Formula & Symmetry & Method & Result \\
\hline
AlB2-type scandium diboride & No. 191 & r2SCAN+D3(BJ)-ATM & conventional cell volume (Z = 1) 29.89 Å³ \\
Au2SnS3 & Imm2 & PET-MAD-S 1.6 (machine-learned potential) & conventional cell volume (Z = 2) 284.3 Å³ \\
hexagonal Nb4PdSe8 & No. 194 & r2SCAN meta-GGA & conventional cell volume 547.0 Å³; number of formula units Z 2 \\
orthorhombic InAgSb & No. 46 & PET-OMAD-S (machine-learned potential) & conventional cell volume 270.6 Å³; number of formula units Z 4; volume per atom 22.55 Å³ \\